DFT results

* Zn$_3$Mg$_2$Te$_5$ (space group No. 119): r²SCAN unit cell volume 612.2 Å³, number of formula units Z 2
* GaLa$_3$N (space group No. 74): r²SCAN unit cell volume (Z = 4) 519.6 Å³, volume per atom 25.98 Å³
* Al$_2$CuGe$_2$As$_5$ (space group No. 5): r²SCAN+rVV10 unit cell volume 441.8 Å³, number of formula units Z 2
* CrCaP$_2$O$_7$ (space group No. 2): r²SCAN+U unit cell volume 262.0 Å³, number of formula units Z 2
* LuNbO4 (space group P21): MACE-MPA-0 (machine-learned potential) unit cell volume 144.1 Å³, number of formula units Z 2
* La2Ag3Au (space group Pmm2): vdW-DF-cx unit cell volume 140.5 Å³, number of atoms in the cell 6
* ordered Ge$_{0.125}$Si$_{0.875}$ (space group No. 6): MACE-MPA-0 (machine-learned potential) unit cell volume (16 atoms) 332.1 Å³
* NbCr3O8 (space group Pm): PET-OMat-S (machine-learned potential) unit cell volume (12 atoms) 141.3 Å³
* ordered Cd$_{0.25}$Zn$_{0.5}$Hg$_{0.25}$Se$_{0.75}$Te$_{0.25}$ (space group No. 9): HSE06 unit cell volume 881.3 Å³, number of atoms in the cell 32, volume per atom 27.54 Å³
* ZnAuBa$_4$ (space group No. 123): optPBE-vdW unit cell volume 253.9 Å³, number of formula units Z 1
* Pb$_3$SrSe$_4$ (space group No. 221): GGA-PBE unit cell volume 242.3 Å³, number of formula units Z 1
* GdNiGeH2 (space group P63/mmc): r²SCAN unit cell volume (Z = 2) 118.3 Å³
* SiAl$_2$ (space group No. 139): GGA-PBE unit cell volume (Z = 2) 94.45 Å³
* Mo3Pt5 (space group Pmm2): GGA-PBEsol unit cell volume 120.2 Å³, number of formula units Z 1
* Pt$_4$La$_3$Ge$_2$ (space group No. 12): r²SCAN unit cell volume (Z = 2) 412.0 Å³
* A15 AuTi$_3$: PET-OMAD-S (machine-learned potential) unit cell volume 127.9 Å³, number of formula units Z 2
* YLaSi$_2$ (space group No. 38): HISS+SOC unit cell volume (Z = 4) 378.9 Å³, volume per atom 23.68 Å³
* NiW (space group No. 63): mBEEF unit cell volume (Z = 4) 101.8 Å³
* BiLaRb$_2$S$_4$ (space group No. 10): HSE06 unit cell volume (8 atoms) 237.9 Å³
* Ga$_2$AlAg$_3$Se$_6$ (space group No. 157): PET-OMat-S (machine-learned potential) unit cell volume 270.0 Å³, number of atoms in the cell 12
* Cu$_5$Sc (space group No. 216): r²SCAN-L unit cell volume (24 atoms) 322.9 Å³
* CoMo$_2$Ti$_3$ (space group No. 123): r²SCAN unit cell volume 89.58 Å³, number of atoms in the cell 6
* Ca8Ti8Te7SeO48 (space group P312): r²SCANh unit cell volume (72 atoms) 909.4 Å³, volume per atom 12.63 Å³
* Ge$_3$Si (space group No. 10): r²SCAN unit cell volume 176.4 Å³, number of formula units Z 2
* SnYGe (space group No. 194): PET-OMAD-S (machine-learned potential) unit cell volume 144.1 Å³, number of atoms in the cell 6
* HfBa$_2$O$_4$ (space group No. 139): HSE06 unit cell volume (14 atoms) 231.1 Å³
* D019 WIr3 (space group P63/mmc): vdW-DF3-opt2 unit cell volume 116.2 Å³, number of atoms in the cell 8
* K2SrInAs2 (space group Pmc21): r²SCAN+rVV10 unit cell volume 362.2 Å³, number of atoms in the cell 12
* Tl$_3$Ni$_6$Dy$_2$ (space group No. 167): GGA-PBE unit cell volume (hexagonal axes, Z = 6) 1147 Å³
* MoNbTiSi$_6$ (space group No. 3): GGA-PBEsol unit cell volume 124.2 Å³, number of atoms in the cell 9
* Ag2CuAlS4 (space group I-4): r²SCAN unit cell volume (16 atoms) 328.8 Å³
* SnGe$_2$Se$_3$ (space group No. 156): SevenNet-l3i5 (machine-learned potential) unit cell volume 151.9 Å³, number of atoms in the cell 6